Simulation summary

[PBEsol+DMFT] TiVPtS6 (Cm), -1% biaxial strain in the (010) plane: electronic heat capacity coefficient = 35.127 mJ/(mol K²)
[PBEsol+DMFT] TaCrGaC (P-3m1): electronic heat capacity coefficient = 8.096 mJ/(mol K²)
[PBEsol+DMFT] Ti6Co5Ni (Immm): electronic heat capacity coefficient = 58.54 mJ/(mol K²)
[PBEsol+DMFT] Pt8Ni2ZnHg (I4/mmm): electronic heat capacity coefficient = 65.65 mJ/(mol K²)
[PBEsol+DMFT] Ta2WMoN4 (P3m1): electronic heat capacity coefficient = 5.968 mJ/(mol K²)
[PBEsol+DMFT] NbW3S3Se5 (P3m1): electronic heat capacity coefficient = 8.10 mJ/(mol K²)
[PBEsol+DMFT] TiVHf2S8 (P-3m1): electronic heat capacity coefficient = 35.76 mJ/(mol K²)
[PBEsol+DMFT] CoCu3 (P4/nmm): electronic heat capacity coefficient = 26.016 mJ/(mol K²)